According to r2SCAN meta-GGA, Rb2AgNp3O12 in R-3m has a formation enthalpy of -2.39 eV per atom. According to DFT (PBEsol), Li4Ba2SrCaBi4 in C2/m has a formation enthalpy of -0.87 eV per atom. According to r2SCAN meta-GGA, MnP-type PdSi has a formation enthalpy of -0.52 eV per atom. Experiment gives PdSi (Pnma) a formation enthalpy of -54 kJ/mol. According to r²SCAN+U, rhombohedral Rb4La3PuO8 in No. 166 has a formation enthalpy of -2.86 eV per atom. At the r2SCAN meta-GGA level, tetragonal Ga3B2As5 in No. 119 shows a formation enthalpy of -0.15 eV per atom. According to HSE06 hybrid DFT, monoclinic Zn2Sb2O7 in No. 15 has a formation enthalpy of -1.33 eV per atom. According to r2SCAN meta-GGA, YNi2In in Pmma has a formation enthalpy of -0.47 eV per atom. According to r2SCAN meta-GGA, Y3ZrO6 in R-3 has a formation enthalpy of -3.68 eV per atom. According to r2SCAN meta-GGA, tetragonal YMg2Al2 in No. 139 has a formation enthalpy of -0.22 eV per atom. According to r2SCAN meta-GGA, Mg2RhIn2 in Ibam has a formation enthalpy of -0.28 eV per atom. According to optB86b-vdW, monoclinic Li2In2GeS6 in No. 9 has a formation enthalpy of -0.81 eV per atom. At the DFT-LDA level, hexagonal Ni3SbSn2 in No. 191 (remark: doubtful: it includes the strain energy of another functional's geometry) shows a formation enthalpy of -0.23 eV per atom. According to PET-MAD (a learned potential that was trained on r²SCAN), at its own relaxed structure and not DFT's, tetragonal ScCu2 in No. 139 has a formation enthalpy of -0.25 eV per atom. According to revPBE+D3, Sr3Cr2O8 in R-3m has a formation enthalpy of -2.48 eV per atom. At the HSE06 hybrid DFT level, monoclinic LaAu2Sn2 in No. 11 shows a formation enthalpy of -0.68 eV per atom. At the GAM level, orthorhombic Sc2NbVO8 in No. 38 shows a formation enthalpy of -2.58 eV per atom. According to r2SCAN meta-GGA, hexagonal MgO in No. 186 has a formation enthalpy of -2.84 eV per atom. Experimentally, MgO (Fm-3m) has a formation enthalpy of -601.7 kJ/mol (298.15 K, coarse-grained). At the TM level, trigonal Ga2AlN2As in No. 156 (remark: doubtful: the cell isn't fully relaxed) shows a formation enthalpy of -0.36 eV per atom. At the PET-OMAD-S (machine-learned potential) level, tetragonal Cd3Hg2S5 in No. 119 shows a formation enthalpy of -0.45 eV per atom. According to HSE06 hybrid DFT, orthorhombic Sc4BiSb3 in No. 65 has a formation enthalpy of -1.07 eV per atom. According to PBEsol+SOC, rhombohedral CsRb2YI6 in No. 146 (remark: doubtful: it includes the strain energy of another functional's geometry) has a formation enthalpy of -1.63 eV per atom. According to r2SCAN meta-GGA, monoclinic Na4ZnPd3O8 in No. 12 has a formation enthalpy of -1.18 eV per atom. According to DFT (PBEsol), trigonal BaCrPO6 in No. 149 has a formation enthalpy of -2.31 eV per atom. At the r2SCAN meta-GGA level, La4AlS3 in Pm-3m shows a formation enthalpy of -1.88 eV per atom. According to r2SCAN meta-GGA, triclinic Cr4RhIr7 in No. 2 has a formation enthalpy of -0.16 eV per atom. At the r²SCAN+rVV10 level, rhombohedral K6SnBr8 in No. 148 shows a formation enthalpy of -1.72 eV per atom. At the r2SCAN meta-GGA level, a randomly mixed alloy of Co2Mn0.75Hf0.25Sn in No. 225 shows a formation enthalpy of -0.18 eV per atom. At the SOGGA level, Ta4C in I41/amd shows a formation enthalpy of -0.06 eV per atom. According to HSE06 hybrid DFT, trigonal VTa4NbC6 in No. 156 (remark: doubtful: it includes the strain energy of another functional's geometry) has a formation enthalpy of -0.68 eV per atom. According to r2SCAN meta-GGA, T2-V5SiB2 has a formation enthalpy of -0.76 eV per atom. According to r2SCAN meta-GGA, Mg14ZrSn in P-6m2 has a formation enthalpy of -0.01 eV per atom. At the r2SCAN meta-GGA level, trigonal Ta3Mn7FeAl in No. 156 shows a formation enthalpy of -0.08 eV per atom.